DFT results

GGA-PBEsol gives moganite (silica) a shear modulus of 25 GPa and a Young's modulus of 52 GPa. In experiments on SiO2 (amorphous), the Young's modulus is 70 GPa (bulk). In experiments on SiO2 (amorphous, fused quartz), the shear modulus is 31.2 GPa (298 K). r2SCAN meta-GGA gives CoPt6Ge (Fmmm) an electrons per atom (filled shells, Ge 4p) of 2.8 and a band centre from the Fermi level (filled shells, Ge 4p) of -5.25 eV. r2SCAN shifted to the HSE06 gap predicts that monoclinic Ag2Ga2Se3S (C2, No. 5) has a computed onset above band gap of 0.16 eV, an onset of direct absorption at 10 per μm of 2.95 eV, a direct absorption at 589 nm of 3.6 per μm and an efficiency of an ideal solar cell 0.5 μm thick by direct absorption of 25.3 %. r2SCAN+rVV10 shifted to the HSE06 gap gives rhombohedral Na2LiBiCl6 (R3, No. 146) a refractive index at 589 nm (across c) of 1.91 and a refractive index at 589 nm (along c) of 1.90. r2SCAN meta-GGA gives orthorhombic MnRuAl12 (Amm2, No. 38) a bulk modulus of 108 GPa. r2SCAN meta-GGA predicts that rhombohedral MnPd4Al3 (R-3m, No. 166) has a unscreened plasma energy of free electrons of 6.48 eV, a least unscreened plasma energy over polarisations of 5.50 eV, a lowest plasmon of 17.20 eV, a plasmonic quality −ε1/ε2 at 633 nm of 0.79, a sunlight absorbed by an opaque piece of 31 % and a daylight through a 10 nm film of 46 %. r2SCAN meta-GGA gives rhombohedral Na4SrP2 (R-3m, No. 166) a volume of 23.8 Å³ per atom. r2SCAN meta-GGA predicts that cubic GaPaF6 (Fm-3m, No. 225) has an electrons per atom (filled shells, Ga 4s) of 1.9, a band centre from the valence band top (filled shells, Ga 4s) of -1.03 eV, an electrons per atom (filled shells, Ga 4p) of 0.3, a band centre from the valence band top (filled shells, Ga 4p) of -4.24 eV, an electrons per atom (filled shells, Pa 6d) of 1.3 and a band centre from the valence band top (filled shells, Pa 6d) of -4.44 eV. r2SCAN+rVV10 predicts that TbBr2Cl (C2/m) has a volume of 33.6 Å³ per atom. r2SCAN+rVV10 gives cotunnite-type barium bromide chloride (remark: without LO-TO splitting) a top optical phonon of 164 cm⁻¹. DD-r2SCANH with spin-orbit coupling gives trigonal LiScTeSe (P3m1, No. 156) a computed band gap of 1.87 eV. r2SCAN meta-GGA gives Y6WO12 (R-3) a static permittivity of 22.4. r2SCAN meta-GGA gives BeNiO2 (P42/mmc) an energy of formation of -1.98 eV per atom. HSE06 hybrid DFT predicts that the O_As–Cu_Ga complex in zincblende gallium arsenide (F-43m, No. 216) has a net spin moment (charge 0) of 1 μB and a net spin moment (charge -1) of 0 μB. r2SCAN meta-GGA predicts that Pd12AlBi3 (P4/mmm) has a colour CIELAB (L*) of 85, a colour CIELAB (a*) of -1, a colour CIELAB (b*) of 1 and a colour CIELAB (C*) of 1. r2SCAN + SOC gives hexagonal ErAgPb (P-62m, No. 189) (remark: The undoped crystal's own electrons and holes change the coefficient by 10 μV/K or more up to 10²⁰ per cm³ at 300 K, up to 10²¹ at 600 K and up to 10²¹ at 900 K, and the second set's often at heavier doping and lower temperature too. Those values, of which some even have their sign reversed, hang on the overlap, and on giving electrons and holes the same relaxation time. r2SCAN can close a real gap. In the DFT code and without spin-orbit coupling, HSE06 gives these bands no gap) a undoped conductivity over relaxation time (a, 300 K) of 25 ×10¹⁸ per Ω m s, a undoped conductivity over relaxation time (a, 600 K) of 25 ×10¹⁸ per Ω m s, a undoped conductivity over relaxation time (a, 900 K) of 26 ×10¹⁸ per Ω m s, a undoped conductivity over relaxation time (c, 300 K) of 65 ×10¹⁸ per Ω m s, a undoped conductivity over relaxation time (c, 600 K) of 70 ×10¹⁸ per Ω m s and a undoped conductivity over relaxation time (c, 900 K) of 78 ×10¹⁸ per Ω m s. HSE06 hybrid DFT gives zincblende boron phosphide an elastic constant C33 of 366 GPa, an elastic constant C44 of 200 GPa and an elastic constant C66 of 200 GPa. When it is measured, the C44 is 160 GPa (zincblende, 298 K, Brillouin scattering). r2SCAN+rVV10 gives amorphous Si63H19N18 at 2.310 g/cm³ (remark: a learned potential made the glass) a Young's modulus of 112 GPa, a mean coordination of 3.77, a mean bond length of 2.124 Å, a formation energy of -0.160 eV/atom and a pressure of 1.3 GPa. r2SCAN+U gives cubic YbCu3Mn4O12 (Im-3, No. 204) a net moment of 0.45 μB per atom. r2SCAN meta-GGA gives rhombohedral Mn3Co4Ge (R-3m, No. 166) a volume of 11.5 Å³ per atom. r2SCAN meta-GGA gives orthorhombic Ti3SiC (Cmcm, No. 63) an interband ε2 (0.5 eV) of 43, an interband ε2 (0.75 eV) of 21, an interband ε2 (1 eV) of 19, an interband ε2 (1.25 eV) of 21, an interband ε2 (1.5 eV) of 19 and an interband ε2 (2 eV) of 16. r2SCAN meta-GGA predicts that orthorhombic Sm3SbO7 (Cmcm, No. 63) (remark: 4f levels left out) has an energy above hull of 0.0 meV/atom, a density of 7.36 g/cm³ and a formation energy with spin-orbit coupling of -3.164 eV/atom. r2SCAN+rVV10 and r2SCAN predicts that Sr2Ca2Sb2S (I4/mmm) has an electron Frohlich coupling of 1.32, an electron polaron binding of 25 meV, an electron polaron mass of 0.37 m_e, a hole Frohlich coupling of 2.11, a hole polaron binding of 39 meV and a mean longitudinal polar phonon of 18 meV. r2SCAN+U gives tetragonal MnPaSi2O8 (I-4m2, No. 119) a sizes of spin moments (with spin-orbit coupling, Mn) of 3.74 μB and a net spin moment (with spin-orbit coupling) of 4.02 μB per formula unit. r2SCAN+rVV10 gives monoclinic AgMo6Se6 (C2/m, No. 12) a volume of 21.5 Å³ per atom. r2SCAN+U predicts that ZnMn3Nb2O9 (P3c1) has an effective density of valence states at 300 K of 1.9e+20 per cm³, a distance to the next valence band of its spin of 0.00 eV and a distance to the valence top of the other spin of 0.32 eV. r2SCAN+rVV10 shifted to the HSE06 gap gives Y2SiAt2 (R-3m) a refractive index at 589 nm (across c) of 1.96 and a refractive index at 589 nm (along c) of 3.43. r2SCAN meta-GGA predicts that tetragonal Zr2NiRuSb2 (I-42d, No. 122) has a strongest Raman line of 216 cm-1, a strongest Raman line percent of area of 18, a strongest Raman line efficiency of 2300 ×10⁻⁹ per cm per sr, a total Raman efficiency of 13000 ×10⁻⁹ per cm per sr and a mean electronic permittivity of 17.47. r2SCAN+U gives Ca2NiO4 (I4/mmm) a states at the Fermi level of 0.47 per eV per atom. GGA-PBEsol gives rhombohedral SrMgZn2 (R-3m, No. 166) a density of states within about 0.2 eV of the Fermi level of 0.580 states/eV per atom, a mean Fermi velocity of 5.460 10⁵ m/s, a shear modulus (Hill average) of 17.13 GPa, a Young's modulus (Hill average) of 44.38 GPa, an elastic constant C11 of 79.80 GPa and an elastic constant C12 of 30.32 GPa. HSE06 hybrid DFT gives holes in triclinic Bi7Ta3O18 (P1, No. 1) (remark: The holes are so heavy that they may hop rather than move in bands, which the calculation assumes) a highest power factor over relaxation time (300 K) of 3.7 ×10¹⁰ W/(m K² s), a highest power factor over relaxation time (600 K) of 4.2 ×10¹⁰ W/(m K² s) and a highest power factor over relaxation time (900 K) of 4.1 ×10¹⁰ W/(m K² s). r2SCAN+rVV10 gives C14H13CuN3OS (P-1) a mean Bader charge (N) of -1.28 e, a mean Bader charge (H) of 0.10 e, a mean Bader charge (Cu) of 1.14 e, a mean Bader charge (C) of 0.17 e, a mean Bader charge (O) of -1.20 e and a mean Bader charge (S) of 0.21 e.